Formula; Method; Remark; Result
Cu2CdSiSe4(110) (Pmn21) covered by MoP2(010) (Cmc21); r²SCAN+rVV10; this method failed a lab check: work of separation; interfacial work of separation 0.57 J/m^2
KI(100) (Fm-3m) covered by ZrO2(100) (Pca21); r²SCAN+rVV10; -; "interfacial work of separation 0.404 J/m^2; shortest interfacial contact distance 2.89 Å; interface dipole potential step ΔV 1.15 eV"